First-principles data

Ni15CoGe4 (space group #123); DFT-r2SCAN; energy above the ground-state hull: 13 meV atom⁻¹; E_coh: 4.69 eV per atom; N(E_F): 0.54 per eV per atom; bare electronic specific heat coefficient γ: 25.4 mJ/(mol K²); D_calc: 9.32 g/cm3
UThY2As4 (space group #10); r2SCAN+rVV10; energy above the ground-state hull: 3 meV atom⁻¹; E_coh: 5.77 eV per atom; N(E_F): 0.30 per eV per atom; bare electronic specific heat coefficient γ: 5.76 mJ/(mol K²); D_calc: 7.77 g/cm3; ΔH_f (incl. SOC): -1.605 eV per atom
BaPd4Sn4 (space group I4/m); DFT-r2SCAN; energy above the ground-state hull: 49 meV atom⁻¹; E_coh: 4.09 eV per atom; N(E_F): 0.23 per eV per atom; bare electronic specific heat coefficient γ: 4.95 mJ/(mol K²); D_calc: 7.94 g/cm3; ΔH_f (incl. SOC): -0.587 eV per atom
PtRhFe6 (space group #123); DFT-r2SCAN; energy above the ground-state hull: 26 meV atom⁻¹; E_coh: 5.05 eV per atom; N(E_F): 0.51 per eV per atom; bare electronic specific heat coefficient γ: 9.52 mJ/(mol K²); D_calc: 10.25 g/cm3; ΔH_f (incl. SOC): -0.158 eV per atom